Calculated properties

HSE12+SOC gives LaYRh2 (Pm) a computed band gap Eg of 0.00 eV.
DFT-HSE06 gives SrSnSeS (Pmm2) a computed band gap Eg of 0.59 eV.
r2SCAN with HSE06 band edges gives As on B's site in quartz-type BAsO4 (P3121) (remark: further charges may be stable) an emission FWHM at 300 K for electron capture in charge state +2 of 0.86 eV.
SCAN gives Ni3ZnC (Pm-3m) (+1.6% biaxial strain in the (001) plane) an average DOS within approximately ±0.2 eV of the Fermi level of 0.911 states/eV per atom.